First-principles data

LaSc2Pt4Al [R-3m] by DFT-r2SCAN -> ⟨q_Bader⟩(La) 1.61 e, ⟨q_Bader⟩(Sc) 1.64 e, ⟨q_Bader⟩(Pt) -1.72 e, ⟨q_Bader⟩(Al) 1.99 e
orthorhombic Y5MgRh6 [#71] by DFT-r2SCAN -> ⟨q_Bader⟩(Y) 1.60 e, ⟨q_Bader⟩(Mg) 1.55 e, ⟨q_Bader⟩(Rh) -1.59 e
orthorhombic MgInSn3 [#40] by DFT-r2SCAN -> ⟨q_Bader⟩(Mg) 1.49 e, ⟨q_Bader⟩(In) -0.01 e, ⟨q_Bader⟩(Sn) -0.49 e
tetragonal Y5Ru2Sn [#140] by DFT-r2SCAN -> ⟨q_Bader⟩(Y) 1.39 e, ⟨q_Bader⟩(Ru) -2.33 e, ⟨q_Bader⟩(Sn) -2.26 e